Simulation summary

crystal, space group, system, functional, remark, result, experimental value
ordered Mg0.4Cd0.6S, I-4m2, "(100) facet, 8.2 Å slab", PBEsol, -, surface IP 6.18 eV, -
La6RhSn2, P-62m, -, r2SCAN, -, ρ × λ (worst axis) 56.0 ×10⁻¹⁶ Ω m², -
Nb3Si1.5Ga0.5, P4/mbm, random alloy, r2SCAN, -, mean Nb–Si NN distance 2.66 Å; mean Nb–Ga NN distance 2.70 Å; average first-neighbour Si–Si interatomic distance 2.42 Å; mean Si–Ga NN distance 2.44 Å; average first-neighbour Ga–Ga interatomic distance 2.44 Å, -
SrMg2Sb2(0001) covered by YB4(100), -, -, r²SCAN+rVV10, this method failed a lab check: work of separation, work of interfacial separation 1.61 J/m², -
Sr4Se3S, P2/c, -, r²SCAN+rVV10, -, electron effective mass at 5° from [101] 0.39 m_0; electron effective mass perpendicular to that direction 0.40 m_0, -
Au2BaSe4Sn, Pban, (010) facet, r2SCAN, -, surface IP 5.70 eV, -
AgS4ScZr, Imma, -, r2SCAN, -, average on-site force constant of Ag 57 N/m; average on-site force constant of Sc 127 N/m; average on-site force constant of Zr 153 N/m; average on-site force constant of S 125 N/m, -
BaCu3O4, Cmmm, "indium-on-copper substitution (site 2 of 2), 1 out of 12", HSE06, doubtful, theoretical largest energy gap near the Fermi level 2.052 eV; theoretical gap between the highest occupied and lowest unoccupied levels 0.000 eV; total spin magnetic moment of the cell 4 μ_B; largest atomic spin magnetic moment 0.652 μ_B, -
BiCaPSr2, P4/mmm, -, r²SCAN+rVV10, -, formation energy relative to the convex hull 119 meV/atom; cohesive energy (E_coh) 3.55 eV per atom; density 4.26 g/cc; energy of formation including the spin-orbit interaction -1.101 eV per atom, -
In2O3 glass, -, "molybdenum-on-indium substitution, average over sites", r2SCAN, the same calculation in HSE06 failed its lab check; a learned potential made the glass; only 1 of 6 sites gave a value, double donor level (+2/+1) above Ev 1.80 eV, -
Sc2Se2S, Fddd, "temperature: 600, bands: hse06, carriers: electrons, doping: 19", strained cells' stresses (r²SCAN), -, longitudinal elastic modulus (AMSET input) 104 GPa, -
As6Ca5Sn2, Pbam, -, Boltzmann equation in r²SCAN+rVV10, -, "relative coherence contribution to the lattice thermal conductivity at room temperature (BTE, r2SCAN) 16.32 %; maximum-to-minimum directional phonon thermal conductivity ratio at room temperature from vdW-corrected r²SCAN 2.56; lattice thermal conductivity along the least conductive direction at room temperature (dispersion-corrected r2SCAN) 0.81 W m⁻¹ K⁻¹; average frequency-normalised phonon broadening at room temperature from r2SCAN including dispersion interactions 2.6 %; average lattice thermal conductivity at room temperature from the Boltzmann transport equation with r2SCAN 1.31 W m⁻¹ K⁻¹", -
Pd8Ga, I4/mmm, -, r2SCAN, -, average volume per atom 14.8 Å³/atom, -
Cr0.267Ge0.733Te, R3m, random alloy, r²SCAN+rVV10, -, E_mix 34.2 meV/atom; regular-solution interaction parameter 0.349 eV per shared site; total spin moment per atom 0.53 Bohr magnetons per atom; density 6.36 g/cc; excess volume over the linear Vegard interpolation between end members -2.4 %, -
Au2Cu3Zn2, C2/m, -, r2SCAN, -, elastic tensor component C11 183 GPa; elastic tensor component C12 118 GPa; elastic tensor component C13 121 GPa; elastic tensor component C22 221 GPa; elastic tensor component C23 83.0 GPa; elastic tensor component C33 194 GPa, -
skutterudite IrSb3, -, biaxially strained by -2.4% in the (111) plane, PBEsol, -, "lowest Γ-point phonon frequency excluding acoustic modes (imaginary reported as negative) 79.04 cm^-1; κl,avg (300 K) 18.35 W m⁻¹ K⁻¹; 300 K lattice thermal conductivity (LTC) transverse to the c axis 18.37 W m⁻¹ K⁻¹; phonon thermal conductivity along the c-axis at room temperature 18.29 W m⁻¹ K⁻¹; direction-averaged lattice contribution to the thermal conductivity at room temperature with every element isotopically pure 18.51 W m⁻¹ K⁻¹", "unstrained IrSb3 (Im-3): thermal conductivity = 8.91 W/(m K) (300 K); unstrained IrSb3 (skutterudite, Im-3): thermal conductivity = 9 W/(m K) (300 K)"
Ag3HoS6Y2, C2/m, -, r²SCAN+rVV10, -, E_form -1.54 eV per atom, -
Pb3S5Se2Zn4, R3m, -, r2SCAN, -, conduction-band effective mass 0.85 m_0, -
AgMgSr, P4/nmm, "(100) facet, 9.1 Å slab", r²SCAN+SOC, doubtful: it includes the strain energy of another functional's geometry, surface energy 0.63 J/m², -
Mg8AuGa2, Immm, -, r2SCAN, -, N(EF) including spin-orbit coupling 0.28 per eV per atom, -
Au3La4Ru, Pm, -, r2SCAN, -, number of 5d electrons per gold atom in filled states 9.5; centroid of the occupied Au 5d PDOS (EF = 0) -5.02 eV, -
Mn5GeBr12, C2/m, -, r²SCAN+U+rVV10, -, net magnetization 0.12 T, -
chalcopyrite MgSb2Sn, -, -, r2SCAN, -, Kurtz–Perry effective second-harmonic generation coefficient dKP 217 pm/V; largest nonlinear optical coefficient d with fundamental and second harmonic polarised in the same direction 296 pm/V; nonlinear optical Miller delta δM 0.168 pm/V, -
Y4NiTe3, Cmmm, -, r²SCAN+rVV10, -, bulk modulus B 63 GPa, -